{"compound": "Ni16Sc6Ge7", "space_group": "Fm-3m", "method": "GGA-PBE", "unit-cell volume [Å³]": 1574, "number of formula units Z": 4, "volume per atom [Å³]": 13.57}
{"compound": "Li4GeS4", "space_group": "Pnma", "method": "B3LYP", "unit-cell volume [Å³]": 695.5, "number of atoms in the cell": 36}
{"compound": "InSc2Te", "space_group": "R-3m", "method": "r²SCAN", "unit-cell volume (hexagonal axes) [Å³]": 303.0, "number of formula units Z": 3}
{"compound": "CaLa2YRu", "space_group": "P4/mmm", "method": "r²SCAN", "unit-cell volume (Z = 1) [Å³]": 174.6, "volume per atom [Å³]": 34.92}
{"compound": "Nb2Se5", "space_group": "Pmma", "method": "r²SCAN", "unit-cell volume [Å³]": 367.5, "number of formula units Z": 2}
{"compound": "MnScB4", "space_group": "P6/mmm", "method": "r²SCAN", "unit-cell volume (Z = 1) [Å³]": 52.86}
{"compound": "SnGe", "space_group": "P63mc", "method": "GGA-PBEsol", "unit-cell volume (4 atoms) [Å³]": 114.0}
{"compound": "BiAgP2Se6", "space_group": "P312", "method": "HSE06", "unit-cell volume [Å³]": 302.5, "number of formula units Z": 1, "volume per atom [Å³]": 30.25}
{"compound": "Ca3O2Se", "space_group": "I4/mmm", "method": "MACE-MPA-0 (machine-learned potential)", "unit-cell volume [Å³]": 225.9, "number of formula units Z": 2}
{"compound": "Ta2SiB", "space_group": "P63/mmc", "method": "PET-OMat-S (machine-learned potential)", "unit-cell volume (8 atoms) [Å³]": 115.1}
{"compound": "PbZrO2Se", "space_group": "P4/mmm", "method": "GGA-PBE", "unit-cell volume (5 atoms) [Å³]": 96.44}
{"compound": "Sc2GaN3", "space_group": "P-3m1", "method": "GGA-PBEsol", "unit-cell volume (6 atoms) [Å³]": 63.32, "volume per atom [Å³]": 10.55}
{"compound": "In3Cu2La", "space_group": "P6/mmm", "method": "GGA-PBEsol", "unit-cell volume (6 atoms) [Å³]": 124.8, "volume per atom [Å³]": 20.80}
{"compound": "Ga2AlP2As", "space_group": "Imm2", "method": "GGA-PBE", "unit-cell volume (12 atoms) [Å³]": 261.0}
{"compound": "Co10Pd5Ni", "space_group": "Pm", "method": "GGA-PBEsol", "unit-cell volume (Z = 1) [Å³]": 190.1}
{"compound": "Ni3Fe4Mn", "space_group": "Pmm2", "method": "MACE-MPA-0 (machine-learned potential)", "unit-cell volume [Å³]": 91.47, "number of atoms in the cell": 8}
{"compound": "MgCa", "space_group": "Pm-3m", "method": "HSE06", "unit-cell volume (Z = 1) [Å³]": 63.52}
{"compound": "Nb3Mg4Y", "space_group": "P4/mmm", "method": "r²SCAN", "unit-cell volume (16 atoms) [Å³]": 349.9}
{"compound": "XeCl2", "space_group": "I4/mmm", "method": "r²SCAN", "unit-cell volume [Å³]": 285.3, "number of atoms in the cell": 6}
{"compound": "MoWSi4", "space_group": "P4/nmm", "method": "r2SCAN+SOC", "unit-cell volume [Å³]": 160.6, "number of atoms in the cell": 12}
{"compound": "Y5Se4", "space_group": "I4/m", "method": "GGA-PBEsol", "unit-cell volume (Z = 2) [Å³]": 445.3}
{"compound": "Pd2Mg4La", "space_group": "P42/mnm", "method": "r²SCAN", "unit-cell volume [Å³]": 298.9, "number of formula units Z": 2}
{"compound": "W3SiC", "space_group": "Cmcm", "method": "r²SCAN", "unit-cell volume (20 atoms) [Å³]": 260.2}
{"compound": "fluorite-type PtAl2", "space_group": "Fm-3m", "method": "MS2", "unit-cell volume [Å³]": 206.0, "number of atoms in the cell": 12}
{"compound": "Al3PAs2", "space_group": "P3m1", "method": "GFN1-xTB (tight binding)", "unit-cell volume [Å³]": 258.0, "number of formula units Z": 2}
{"compound": "CuLiCl2", "space_group": "P63/mmc", "method": "r²SCAN", "unit-cell volume (8 atoms) [Å³]": 166.3, "volume per atom [Å³]": 20.79}
{"compound": "Tl2ZrS3", "space_group": "P21/m", "method": "r2SCAN+rVV10", "unit-cell volume [Å³]": 303.7, "number of atoms in the cell": 12}
{"compound": "BGa3P3Sb", "space_group": "P3m1", "method": "PET-MAD-S 1.6 (machine-learned potential)", "unit-cell volume (8 atoms) [Å³]": 158.5}
{"compound": "GdKP4O12", "space_group": "P21/c", "method": "r²SCAN", "unit-cell volume (72 atoms) [Å³]": 969.8, "volume per atom [Å³]": 13.47}
{"compound": "InNi2La", "space_group": "P63/mmc", "method": "r²SCAN", "unit-cell volume [Å³]": 160.5, "number of formula units Z": 2}
{"compound": "Sr2InNbO6", "space_group": "P21/c", "method": "r²SCAN", "unit-cell volume (20 atoms) [Å³]": 268.6, "volume per atom [Å³]": 13.43}
{"compound": "ZnCdSe2", "space_group": "I-42d", "method": "MACE-MPA-0 (machine-learned potential)", "unit-cell volume (16 atoms) [Å³]": 428.2, "volume per atom [Å³]": 26.76}